According to DFT (r2SCAN), NaCl-type SrS has a unit cell volume of 221.3 Å³ and a number of formula units Z of 4.
According to DFT (LDA), Sr2HfRuO6 in P4/mcc has a volume of the unit cell (Z = 2) of 247.3 Å³.